First-principles data

Within r²SCAN+rVV10, MnNiSeS in Pmm2 (1/1 SL) is found to have a reflectance at 589 nm of 41.31 %, a refractive index at 589 nm of 2.430, an extinction coefficient at 589 nm of 2.190, a refractive index at 193 nm of 1.623 and an extinction coefficient at 193 nm of 1.408.

Within GGA-PBEsol, Pt₅Ni in Cmmm is found to have a reflectance at 589 nm of 75.79 %, a refractive index at 589 nm of 2.106, a refractive index at 193 nm of 1.378 and an extinction coefficient at 193 nm of 1.259.

Within GGA-PBEsol, Ca₂RhZnO₆ in C2/m (at 2.5 gigapascals) is found to have a reflectance at 589 nm of 15.78 %, a refractive index at 589 nm of 1.638, an extinction coefficient at 589 nm of 0.906, a refractive index at 193 nm of 1.667 and an extinction coefficient at 193 nm of 0.749.

NaFeO₆I in P312 (at 5 gigapascals) was studied in GGA-PBEsol, where its reflectance at 589 nm equals 24.53 %, its refractive index at 589 nm equals 2.761, its extinction coefficient at 589 nm equals 0.699, its refractive index at 193 nm equals 1.571 and its extinction coefficient at 193 nm equals 1.110.

HfGa₃ in Fmmm was studied in DFT-LDA, where its reflectance at 589 nm equals 55.78 %, its refractive index at 589 nm equals 5.391, its extinction coefficient at 589 nm equals 2.814, its refractive index at 193 nm equals 1.086 and its extinction coefficient at 193 nm equals 2.752.

ScGaInAlN₄ in Pm (1/1 SL) was studied in r²SCAN, where its reflectance at 589 nm equals 19.18 %, its refractive index at 589 nm equals 2.559, its extinction coefficient at 589 nm equals 0.006, its refractive index at 193 nm equals 2.300 and its extinction coefficient at 193 nm equals 1.651.

Within GGA-PBEsol, TiAl₂ in Cmmm (+2.25% [001]/[010] shear strain) is found to have a reflectance at 589 nm of 55.96 %, a refractive index at 589 nm of 3.103, an extinction coefficient at 589 nm of 3.369, a refractive index at 193 nm of 1.175 and an extinction coefficient at 193 nm of 3.157.

PdNi₂B in Cmcm (+0.5% equibiaxial strain in (001)) was studied in r²SCAN, where its reflectance at 589 nm equals 63.68 %, its refractive index at 589 nm equals 2.240, its extinction coefficient at 589 nm equals 3.764, its refractive index at 193 nm equals 1.546 and its extinction coefficient at 193 nm equals 1.777.

Within GGA-PBEsol, Rh₃Sn₄ in R3̄m is found to have a reflectance at 589 nm of 57.01 %, a refractive index at 589 nm of 2.387, an extinction coefficient at 589 nm of 3.277, a refractive index at 193 nm of 1.353 and an extinction coefficient at 193 nm of 2.472.

TlAlPo₂ in I4/mcm (+4.5% equibiaxial strain in (001)) was studied in GGA-PBEsol, where its reflectance at 589 nm equals 48.88 %, its refractive index at 589 nm equals 4.920, its extinction coefficient at 589 nm equals 1.857, its refractive index at 193 nm equals 0.935 and its extinction coefficient at 193 nm equals 2.103.

Within WC, HfZrRh2Pd2Ag2 in Pmmm (1 + 1 superlattice) is found to have a reflectance at 589 nm of 61.87 %, a refractive index at 589 nm of 5.698, an extinction coefficient at 589 nm of 3.861, a refractive index at 193 nm of 1.221 and an extinction coefficient at 193 nm of 2.021.